Simulation summary

BeAg₂HfTe₃Se in No. 1 by HSE06 -> conventional cell volume 230.9 Å³, number of formula units Z 1, volume per atom 28.87 Å³
NaGaSi2O6 in C2/c by r2SCAN -> conventional cell volume (40 atoms) 418.0 Å³
brownmillerite-type dicalcium ferrite by PBE+U -> conventional cell volume (36 atoms) 460.4 Å³, volume per atom 12.79 Å³
CaTiF₅ (calcium titanium fluoride) in No. 71 by SevenNet-0 (machine-learned potential) (remark: not the ground state) -> conventional cell volume 221.5 Å³, number of formula units Z 2